ordered Hg0.5Zn0.5BeSSe (space group Cmm2)
functional: hybrid DFT (HSE06)
average distance from Be to its 4 nearest neighbors: 2.217 Å